{"compound": "Re3CN", "space_group": "P63mc", "method": "r2SCAN", "volume per atom [Å³ per atom]": 11}
{"compound": "Ir2CoSi", "space_group": "Cmcm", "method": "r2SCAN + spin-orbit coupling", "μ₀M_spin [T]": 0.52}
{"compound": "SnCuZr2", "space_group": "No. 123", "method": "r2SCAN", "volume per atom [Å³ per atom]": 20}
{"compound": "BiB2O5H", "space_group": "No. 144", "method": "r2SCAN", "shear modulus of elasticity [GPa]": 51.4, "Young's modulus [GPa]": 132, "ν": 0.28, "calculated density [g/cm³]": 6.00, "B [GPa]": 99.8, "universal anisotropy factor A_U": 0.33}
{"compound": "LaPd6Au6", "space_group": "Immm", "method": "r2SCAN", "density of states at the Fermi level with spin-orbit coupling [per eV per atom]": 0.46}
{"compound": "BaPt2GaSn", "space_group": "P4/nmm", "method": "r2SCAN", "unscreened free-carrier plasma energy ħω_p [eV]": 3.96, "lowest of the three principal unscreened plasma energies [eV]": 2.83, "lowest plasmon excitation energy [eV]": 11.72, "localised surface plasmon Q factor (−ε_1/ε_2) for 633 nm light": 0.51, "solar absorptance at zero transmittance [%]": 38, "luminous transmittance of a 10 nm thick film [%]": 34}
{"compound": "AgPdB2F8", "space_group": "No. 12", "method": "r2SCAN", "convex hull distance ΔE_hull [meV atom⁻¹]": 74, "cohesive energy per atom [eV per atom]": 4.56, "calculated density [g/cm³]": 3.78}
{"compound": "YAgOTe", "space_group": "P4/nmm", "system": "holes", "method": "HSE06 + spin-orbit coupling", "maximum power factor divided by relaxation time at 300 K [×10¹⁰ W/(m K² s)]": 27, "maximum power factor divided by relaxation time at 600 K [×10¹⁰ W/(m K² s)]": 64, "maximum power factor divided by relaxation time at 900 K [×10¹⁰ W/(m K² s)]": 92}